ordered In₀.₅Al₀.₅Te [Pnma] by GGA-PBEsol => lowest optical phonon frequency at Γ (imaginary shown as negative) 20.09 cm-1
CsNa₂RhCl₆ [R-3], external pressure of 6 GPa by SevenNet-0 (machine-learned potential) => lowest optical phonon frequency at Γ (imaginary shown as negative) 52.21 cm-1
Ni₃Sn [P6₃/mmc], (10-10) in-plane biaxial strain of +1.6%, no out-of-plane cell relaxation by HSE06 hybrid DFT => lowest optical phonon frequency at Γ (imaginary shown as negative) 96.96 cm-1
W₅Ru [Cmmm] by GGA-PBEsol => lowest optical phonon frequency at Γ (imaginary shown as negative) 111.7 cm-1, electron-phonon mass enhancement parameter λ 1.042, electronic mean free path at room temperature 3.246 nm
BaCaIr₂Ge₆ [Amm2], external pressure of 6 GPa by MACE-MPA-0 (machine-learned potential) => lowest optical phonon frequency at Γ (imaginary shown as negative) 79.25 cm-1
Zr₂Pt₂Se₇Te [P3m1] by rVV10 => lowest optical phonon frequency at Γ (imaginary shown as negative) 19.89 cm-1
orthorhombic BeSiN₂, (001) in-plane biaxial strain of -1.6% by r2SCAN meta-GGA => lowest optical phonon frequency at Γ (imaginary shown as negative) 302.7 cm-1, mean electronic dielectric constant ε_∞ 4.262, n_avg (long-wavelength limit, mean over directions) 2.064
Ta₂MoPd [P4/mmm] by GGA-PBEsol => lowest optical phonon frequency at Γ (imaginary shown as negative) 104.0 cm-1
Y₂GaAlN₄ [I-4] by GGA-PBEsol => lowest optical phonon frequency at Γ (imaginary shown as negative) 173.7 cm-1
YAuO₂ [R-3m] by MACE-MPA-0 (machine-learned potential) => lowest optical phonon frequency at Γ (imaginary shown as negative) 87.99 cm-1
HfSeI2 [R3m] by MACE-MPA-0 (machine-learned potential) => lowest optical phonon frequency at Γ (imaginary shown as negative) 69.52 cm-1
VTiS₃Se [P3m1] by r2SCAN+D3(BJ) => lowest optical phonon frequency at Γ (imaginary shown as negative) 37.59 cm-1